{"compound": "VWP₄ (vanadium tungsten phosphide)", "space_group": "Cm", "method": "DFT (r2SCAN)", "ΔE_hull [meV/atom]": 10, "E_coh [eV per atom]": 4.89, "DOS at the Fermi level [per eV per atom]": 0.32, "bare linear specific-heat coefficient γb [mJ/(mol K²)]": 4.50, "mass per unit volume [g/cm³]": 6.97, "formation energy E_f calculated with spin–orbit coupling (SOC) [eV per atom]": -0.519}
{"compound": "melt-quenched amorphous Ta₆₂Nb₆B₂₆N₆ (at.%)", "method": "DFT (r2SCAN)", "remark": "a learned potential made the glass", "phonon entropy at 300 K [k_B per atom]": 3.44, "energy of zero-point motion [meV/atom]": 48.8}
{"compound": "La₂O₂PPd₂Sb", "space_group": "P4mm", "method": "PBEsol+DMFT", "Sommerfeld constant [mJ/(mol K²)]": 6.664}
{"compound": "Ti₂Mn₄Al₃C₃ (titanium manganese aluminum carbide)", "space_group": "C2/c", "method": "DFT (r2SCAN)", "ΔE_hull [meV/atom]": 120, "E_coh [eV per atom]": 5.04, "DOS at the Fermi level [per eV per atom]": 0.41, "bare linear specific-heat coefficient γb [mJ/(mol K²)]": 11.5, "mass per unit volume [g/cm³]": 5.02}
{"compound": "MoCrAl₃Si (molybdenum chromium aluminum silicide)", "space_group": "C2", "method": "r2SCAN, quasi-harmonic to first order, at constant pressure, with the electrons' part, if any", "constant-pressure heat capacity Cp at 300 K computed with the r2SCAN functional [J/(mol K)]": 135.0}
{"compound": "Sr₃Pd₄Bi₂ intermetallic", "space_group": "C2/m", "method": "r2SCAN+rVV10", "ΔE_hull [meV/atom]": 60, "E_coh [eV per atom]": 3.90, "DOS at the Fermi level [per eV per atom]": 0.20, "bare linear specific-heat coefficient γb [mJ/(mol K²)]": 4.23, "mass per unit volume [g/cm³]": 7.99, "formation energy E_f calculated with spin–orbit coupling (SOC) [eV per atom]": -0.684}
{"compound": "Sr₂NiIr₂ intermetallic", "space_group": "Immm", "method": "DFT (r2SCAN)", "ΔE_hull [meV/atom]": 30, "E_coh [eV per atom]": 4.76, "DOS at the Fermi level [per eV per atom]": 0.43, "bare linear specific-heat coefficient γb [mJ/(mol K²)]": 5.10, "mass per unit volume [g/cm³]": 9.41, "formation energy E_f calculated with spin–orbit coupling (SOC) [eV per atom]": -0.251}
{"compound": "As₃Se₄", "space_group": "C2/m", "method": "r2SCAN+rVV10", "ΔE_hull [meV/atom]": 123, "E_coh [eV per atom]": 2.86, "DOS at the Fermi level [per eV per atom]": 0.23, "bare linear specific-heat coefficient γb [mJ/(mol K²)]": 3.78, "mass per unit volume [g/cm³]": 5.54}
{"compound": "Ag₃Ga₂Al₄ intermetallic", "space_group": "P1̄", "method": "DFT (r2SCAN)", "ΔE_hull [meV/atom]": 82, "E_coh [eV per atom]": 3.13, "DOS at the Fermi level [per eV per atom]": 0.31, "bare linear specific-heat coefficient γb [mJ/(mol K²)]": 6.57, "mass per unit volume [g/cm³]": 6.34}
{"compound": "CoNi₂Li intermetallic", "space_group": "P4/mmm", "system": "cell parameters taken from CoNi₂Zn", "method": "PBEsol+DMFT", "Sommerfeld constant [mJ/(mol K²)]": 75.28}
{"compound": "Y3Pd2Zn", "space_group": "P-3m1", "method": "DFT (r2SCAN)", "ΔE_hull [meV/atom]": 32, "E_coh [eV per atom]": 4.38, "DOS at the Fermi level [per eV per atom]": 0.59, "bare linear specific-heat coefficient γb [mJ/(mol K²)]": 8.34, "mass per unit volume [g/cm³]": 6.92}
{"compound": "RuCo₃ intermetallic", "space_group": "P6̄m2", "system": "(112̄0) face, 6.4 Å thick", "method": "PBEsol+DMFT", "Sommerfeld constant [mJ/(mol K²)]": 88.44}
{"compound": "Ba₂O₆SrTe", "space_group": "R3̄", "method": "DFT (r2SCAN)", "S_vib(50 K) [J/(mol K)]": 31, "S_vib(100 K) [J/(mol K)]": 89, "S_vib(200 K) [J/(mol K)]": 187, "S_vib(298 K) [J/(mol K)]": 262, "S_vib(600 K) [J/(mol K)]": 417, "S_vib(1000 K) [J/(mol K)]": 539}
{"compound": "ScNbMnFe", "space_group": "P42/mmc", "system": "+4.5% biaxial strain in the (001) plane, other dimensions held", "method": "PBEsol+DMFT", "Sommerfeld constant [mJ/(mol K²)]": 24.220}
{"compound": "Hf₃Fe₃GaGe₂ (hafnium iron gallium germanide)", "space_group": "P6̄2m", "system": "double counting: fixed, bands: pbesol, kelvin: 600", "method": "PBEsol+DMFT at 600 K with a fixed double counting", "percentage of magnetic-ion-derived states at the poorer edge of the DMFT gap Eg, reported as 0 if Eg is zero or set by a wide band [%]": 0.00, "electronic heat capacity coefficient by DMFT [mJ/(mol K²)]": 31.5}
{"compound": "Ru2AgGa4", "space_group": "I4/mmm", "method": "PBEsol+DMFT", "Sommerfeld constant [mJ/(mol K²)]": 7.476}
{"compound": "Cr₂N (chromium nitride)", "space_group": "I4₁/amd", "method": "PBEsol+DMFT", "Sommerfeld constant [mJ/(mol K²)]": 13.875}
{"compound": "MgPt2In2", "space_group": "Pmmn", "method": "DFT (r2SCAN)", "ΔE_hull [meV/atom]": 47, "E_coh [eV per atom]": 4.26, "DOS at the Fermi level [per eV per atom]": 0.40, "bare linear specific-heat coefficient γb [mJ/(mol K²)]": 4.65, "mass per unit volume [g/cm³]": 10.98, "formation energy E_f calculated with spin–orbit coupling (SOC) [eV per atom]": -0.652}
{"compound": "LaYIrGe2", "space_group": "C2/m", "method": "DFT (r2SCAN)", "ΔE_hull [meV/atom]": 21, "E_coh [eV per atom]": 5.56, "DOS at the Fermi level [per eV per atom]": 0.51, "bare linear specific-heat coefficient γb [mJ/(mol K²)]": 6.00, "mass per unit volume [g/cm³]": 8.14, "formation energy E_f calculated with spin–orbit coupling (SOC) [eV per atom]": -0.967}
{"compound": "ScAg6Al6", "space_group": "Immm", "method": "DFT (r2SCAN)", "ΔE_hull [meV/atom]": 53, "E_coh [eV per atom]": 3.43, "DOS at the Fermi level [per eV per atom]": 0.27, "bare linear specific-heat coefficient γb [mJ/(mol K²)]": 8.3, "mass per unit volume [g/cm³]": 6.43}
{"compound": "RuCo2Cu", "space_group": "I-4m2", "system": "(100) surface, 3.5 Å film", "method": "PBEsol+DMFT", "Sommerfeld constant [mJ/(mol K²)]": 84.96}
{"compound": "CuInGa₄Te₈ (copper indium gallium telluride)", "space_group": "P4̄2m", "method": "r2SCAN+rVV10", "S_vib(50 K) [J/(mol K)]": 105, "S_vib(100 K) [J/(mol K)]": 252, "S_vib(200 K) [J/(mol K)]": 458, "S_vib(298 K) [J/(mol K)]": 591, "S_vib(600 K) [J/(mol K)]": 830, "S_vib(1000 K) [J/(mol K)]": 1007}
{"compound": "Ni₁₅PdZn₄ intermetallic", "space_group": "P4/mmm", "method": "DFT (r2SCAN)", "ΔE_hull [meV/atom]": 62, "E_coh [eV per atom]": 4.06, "DOS at the Fermi level [per eV per atom]": 0.82, "bare linear specific-heat coefficient γb [mJ/(mol K²)]": 38.6, "mass per unit volume [g/cm³]": 9.30}
{"compound": "HfO₁₂P₃Ta", "space_group": "R3c", "method": "DFT (r2SCAN)", "heat capacity Cv at 50 K [J/(mol K)]": 49, "heat capacity Cv at 100 K [J/(mol K)]": 117, "heat capacity Cv at 200 K [J/(mol K)]": 212, "heat capacity Cv at 298 K [J/(mol K)]": 274, "heat capacity Cv at 600 K [J/(mol K)]": 364, "heat capacity Cv at 1000 K [J/(mol K)]": 398}